Computed values

According to r²SCAN, Mg8Pt2Sn (C2/m) has a PDOS(E_F) of platinum 5d orbitals per eV per atom of Pt of 0.11, a PDOS(E_F) of tin 5s orbitals per eV per atom of Sn of 0.037 and a PDOS(E_F) of tin 5p orbitals per eV per atom of Sn of 0.47.
According to r²SCAN, Ba12Ga7O (R-3) has a mass density of 4.57 g/cc.